Simulation summary

cubic AlCs2CuI6 (Fm-3m) by GGA-PBE -> conventional cell volume (Z = 4) 1529 Å³, volume per atom 38.23 Å³
monoclinic Cd3Cl8Cu (C2/m) by r²SCAN+rVV10 -> conventional cell volume (24 atoms) 568.1 Å³, volume per atom 23.67 Å³
triclinic GaInSe2 (P-1) by GGA-PBEsol -> conventional cell volume 205.6 Å³, number of formula units Z 2
tetragonal TaW (P4/nmm) by LDA -> conventional cell volume (4 atoms) 64.62 Å³
monoclinic AsSbTe (Pc) by r²SCAN+D4 -> conventional cell volume 181.8 Å³, number of formula units Z 2, volume per atom 30.30 Å³
tetragonal CN2Nb3 (I4/mmm) by r²SCAN -> conventional cell volume (Z = 2) 131.6 Å³
tetragonal CSi (P4_2/mnm) by r²SCAN -> conventional cell volume (Z = 4) 85.98 Å³
trigonal Ca3Se2Te (P-3m1) by PET-OMAD-S (machine-learned potential) -> conventional cell volume 162.6 Å³, number of atoms in the cell 6, volume per atom 27.10 Å³
L12 AlTi3 (Pm-3m) by r²SCAN -> conventional cell volume (Z = 1) 66.36 Å³
trigonal Cu2MgS4Sn (P-3m1) by MACE-MPA-0 (machine-learned potential) -> conventional cell volume 189.4 Å³, number of formula units Z 1
cubic BiCu4Pd (F-43m) by r²SCAN-L -> conventional cell volume (24 atoms) 355.5 Å³
CsCl-type MgRh (Pm-3m) by r²SCAN -> conventional cell volume 29.46 Å³, number of formula units Z 1
IO2F (Pnma) by r²SCAN+D4 -> conventional cell volume (Z = 4) 253.9 Å³, volume per atom 15.87 Å³
orthorhombic BrCl2Cs2IPb (Fmm2) by PET-MAD-S 1.6 (machine-learned potential) -> conventional cell volume (Z = 4) 1202 Å³
rhombohedral AlAs3Ga4N2 (R3m) by SevenNet-l3i5 (machine-learned potential) -> conventional cell volume (hexagonal axes) 545.7 Å³, number of atoms in the cell 30
orthorhombic Ag3LiS2 (Ibam) by GGA-PBEsol -> conventional cell volume (Z = 4) 496.4 Å³, volume per atom 20.68 Å³
3R-CuInO2 by MACE-MPA-0 (machine-learned potential) -> conventional cell volume (hexagonal axes) 172.8 Å³, number of formula units Z 3, volume per atom 14.40 Å³
MnP-type NiSi (Pnma) by PET-OMat-S (machine-learned potential) -> conventional cell volume (Z = 4) 96.94 Å³
BaIn4 (I4/mmm) by GGA-PBEsol -> conventional cell volume 292.9 Å³, number of atoms in the cell 10
monoclinic BInN4Y2 (Cm) by MACE-MPA-0 (machine-learned potential) -> conventional cell volume 288.6 Å³, number of atoms in the cell 16
orthorhombic Cr2O4Si (Fddd) by LAK -> conventional cell volume 628.9 Å³, number of formula units Z 8, volume per atom 11.23 Å³
YB2 (Cmcm) by GGA-PBEsol -> conventional cell volume 162.3 Å³, number of atoms in the cell 12
cubic AlGeV6 (Pm-3) by r²SCAN -> conventional cell volume (8 atoms) 107.8 Å³, volume per atom 13.47 Å³
tetragonal Hf3Os2Tl (P4/mmm) by r²SCAN -> conventional cell volume 114.7 Å³, number of formula units Z 1